Calculated properties

Compound	Space group	Theory	Unit cell volume (16 atoms) [Å³]	Volume per atom [Å³]
Al2 Li1 Na1 Te4	I-4	HSE	516.5	32.28